Computed values

trigonal Li2GeF6 (P-31m) by optB86b-vdW → cell volume 89.77 Å³, number of atoms in the cell 9, volume per atom 9.975 Å³
rhombohedral YBO3 (R-3c) by r2SCAN → cell volume (hexagonal axes) 356.4 Å³, number of atoms in the cell 30
orthorhombic SbSBr (Pnma) by optB86b-vdW → cell volume 319.6 Å³, number of formula units Z 4
cubic MnCo3 (Pm-3m) by rev-vdW-DF2 → cell volume 41.33 Å³, number of atoms in the cell 4
orthorhombic PbTe2 (Pnnm) by GFN1-xTB (tight binding) → cell volume (6 atoms) 201.8 Å³
PbCdSn2Te2Se2 (Pmmm) by PBEsol → cell volume (Z = 1) 226.4 Å³
cubic RhBe (Pm-3m) by r2SCAN → cell volume 21.12 Å³, number of atoms in the cell 2, volume per atom 10.56 Å³
W3Re (P42/mmc) by r2SCAN → cell volume 126.5 Å³, number of formula units Z 2, volume per atom 15.81 Å³
Sr4MgZn3 (I41/amd) by PET-OMAD-S (machine-learned potential) → cell volume (32 atoms) 943.2 Å³
rhombohedral Sb2Se3 (R-3m) by r2SCAN+rVV10 → cell volume (hexagonal axes, 15 atoms) 407.7 Å³, volume per atom 27.18 Å³
tetragonal Mn4SeTe3 (P4mm) by rev-vdW-DF2 → cell volume 199.0 Å³, number of formula units Z 1
purple gold (AuAl2) by PW91 → cell volume (12 atoms) 223.1 Å³
NaLiS2 (P3m1) by PET-OMat-S (machine-learned potential) → cell volume 157.7 Å³, number of formula units Z 2, volume per atom 19.71 Å³
hexagonal AlSn3Sb3 (P63/mmc) by r2SCAN+rVV10 → cell volume (14 atoms) 410.1 Å³, volume per atom 29.29 Å³
tetragonal SrCl2 (P42/mnm) by PBEsol → cell volume 196.1 Å³, number of formula units Z 2, volume per atom 32.69 Å³
tetragonal Ni4Cu3 (I4/mmm) by PBEsol → cell volume (14 atoms) 150.4 Å³, volume per atom 10.74 Å³
tetragonal Ta2Ni9Ag (P4/mmm) by r2SCAN → cell volume 144.4 Å³, number of formula units Z 1
orthorhombic WMoN2 (Pmm2) by PBEsol → cell volume 40.01 Å³, number of atoms in the cell 4, volume per atom 10.00 Å³
hexagonal Hf2FeTe (P63/mmc) by r2SCAN → cell volume 166.8 Å³, number of atoms in the cell 8
LaScTa2O8 (P2) by MS1 → cell volume 155.4 Å³, number of atoms in the cell 12, volume per atom 12.95 Å³
rhombohedral CsTaW3O12 (R-3) by HSE06 → cell volume (hexagonal axes) 1653 Å³, number of atoms in the cell 102, volume per atom 16.21 Å³
FeNiSi8 (Cmmm) by SevenNet-0 (machine-learned potential) → cell volume 287.6 Å³, number of atoms in the cell 20
β-LiAl (Fd-3m) by PBE → cell volume (16 atoms) 258.0 Å³, volume per atom 16.12 Å³
rhombohedral MgAl2Zr6N9 (R3m) by r2SCAN → cell volume (hexagonal axes, 54 atoms) 639.9 Å³, volume per atom 11.85 Å³
half-Heusler TiRhSb by r2SCAN → cell volume (Z = 4) 227.5 Å³
PbSiN2 (Pna21) by r2SCAN → cell volume (16 atoms) 216.2 Å³
orthorhombic Ba3SrSi8 (Cmmm) by PBEsol → cell volume 574.2 Å³, number of formula units Z 2
triclinic Sr5Cr3F19 (P1) by r2SCAN+U → cell volume (54 atoms) 765.2 Å³
monoclinic CuNbO3 (C2/m) by r2SCAN → cell volume (Z = 8) 551.2 Å³
tetragonal CaSc2Pt3 (P4/mmm) by r2SCAN → cell volume 113.6 Å³, number of formula units Z 1
rhombohedral GeAs2Te4 (R-3m) by r2SCAN+rVV10 → cell volume (hexagonal axes, 21 atoms) 582.1 Å³, volume per atom 27.72 Å³
K2Nb2O5 (P4/mmm) by r2SCAN → cell volume 127.4 Å³, number of formula units Z 1, volume per atom 14.15 Å³